## tetragonal AgAl8 in I4/mmm, No. 139
DFT (r2SCAN) results
volume of the conventional unit cell (18 atoms): 290.2 Å³